DFT results

We ran r2SCAN + spin-orbit coupling on Ba1 Cu7 K3 S6 in No. 12 (remark: The undoped crystal's own electrons and holes change the coefficient by 10 μV/K or more up to 10¹⁸ per cm³ at 300 K, up to 10¹⁹ at 600 K and up to 10²⁰ at 900 K, and the second set's often at heavier doping and lower temperature too. Those values, of which some even have their sign reversed, hang on the gap, and on giving electrons and holes the same relaxation time. r2SCAN usually makes a gap too narrow. HSE06 gives these bands a gap of 1.12 eV) and found that its undoped Seebeck coefficient (third, 300 K) is -133 μV/K, its undoped Seebeck coefficient (third, 600 K) is -188 μV/K and its undoped Seebeck coefficient (third, 900 K) is -207 μV/K.

When Ga1 In7 Sb8 in No. 216 is calculated with DFT-HSE06 (remark: without spin-orbit coupling), the theoretical band gap is 0.26 eV.

We ran r2SCAN+rVV10 on BiNi2Te3 in R-3m and found that its formation energy is -0.17 eV per atom.

When holes in the valence band of Ca2 O7 V2 in No. 12 is calculated with r2SCAN + spin-orbit coupling, the Seebeck coefficient at 900 K (doping 1e+18 per cm³) is 862 μV/K, the Seebeck coefficient at 900 K (doping 1e+19 per cm³) is 663 μV/K, the Seebeck coefficient at 900 K (doping 1e+20 per cm³) is 465 μV/K and the Seebeck coefficient at 900 K (doping 1e+21 per cm³) is 268 μV/K.